First-principles data

Task: estimate the DFT-PBEsol result for ordered MnGaAl0.75In0.25 (Imm2).
Answer: cell volume V 383.7 Å³, number of atoms in the cell 24 and volume per atom 15.99 Å³

Task: estimate the DFT-r2SCAN result for NaRh4SbAs2 (P4/mmm).
Answer: conventional cell volume (8 atoms) 141.7 Å³

Task: estimate the DFT-r2SCAN result for ZrNb3V8 (P3m1).
Answer: volume of the conventional unit cell 184.7 Å³ and number of atoms in the cell 12

Task: estimate the DFT-r2SCAN result for Y2Ir2Si (C2/c).
Answer: conventional cell volume (Z = 4) 394.6 Å³